Calculated properties

Formula & Space group & Functional & Remark & Result \\
\hline
triclinic Si$_3$GeN$_4$O$_2$ & P1 & DFT-PBE & - & unit cell volume 126.4 Å³; number of formula units Z 1 \\
tetragonal LaB$_4$ (lanthanum tetraboride) & P4/mbm & B3LYP & - & unit cell volume 227.0 Å³; number of formula units Z 4 \\
tetragonal ZrSnSb & P4/nmm & DFT-r2SCAN & - & unit cell volume (6 atoms) 143.9 Å³; volume per atom 23.99 Å³ \\
Ta3Co2Si2P & Cmcm & DFT-r2SCAN & - & unit cell volume (32 atoms) 427.5 Å³ \\
rhombohedral TiNbCN & R$\bar{3}$m & DFT-r2SCAN & - & unit cell volume (hexagonal axes, Z = 6) 250.8 Å³; volume per atom 10.45 Å³ \\
tetragonal MoO$_3$ (molybdenum trioxide) & P4/nmm & DFT-r2SCAN & - & unit cell volume (Z = 2) 113.5 Å³; volume per atom 14.18 Å³ \\
rhombohedral CoSnO$_3$ (cobalt metastannate) & R$\bar{3}$ & rigid-ion Morse (force field) & not the ground state & unit cell volume (hexagonal axes) 344.7 Å³; number of formula units Z 6 \\
tetragonal TlRbH$_2$ & P4/mmm & vdW-DF-C09 & - & unit cell volume (Z = 1) 80.33 Å³ \\
orthorhombic Y$_3$BiTe$_2$ & Immm & r²SCAN+rVV10 & - & unit cell volume (12 atoms) 355.9 Å³; volume per atom 29.66 Å³ \\
SrI2 & Pnma & PET-MAD-S 1.6 (machine-learned potential) & - & unit cell volume (12 atoms) 520.2 Å³ \\
NdRh2Pt3 & Cmmm & DFT-r2SCAN & - & unit cell volume 213.7 Å³; number of formula units Z 2 \\
monoclinic K$_2$CrPu$_3$O$_{12}$ & C2/m & DFT-r2SCAN & - & unit cell volume 603.0 Å³; number of formula units Z 2 \\
trigonal Ga$_5$AlN$_6$ & P31m & DFT-PBE & - & unit cell volume (Z = 1) 138.8 Å³ \\
CaAl5P3 & P21/m & DFT-r2SCAN & - & unit cell volume (72 atoms) 1473 Å³ \\
monoclinic La$_2$Ag$_2$ZnSn & Pc & DFT-r2SCAN & - & unit cell volume (Z = 2) 301.3 Å³ \\
RbAg3Te2 & P-1 & r²SCAN+rVV10 & - & unit cell volume 336.6 Å³; number of atoms in the cell 12 \\